DFT results

YGeRuO6 (P312), double counting: following, bands: pbesol, kelvin: 600 by PBEsol+DMFT at 600 K, paramagnetic => E_g (DMFT, paramagnetic) 1.3 eV, maximum persistent local magnetic moment along one axis in the paramagnetic state (DMFT) 2.42 μ_B, maximum DMFT instantaneous local moment √⟨m_z²⟩ 2.73 μ_B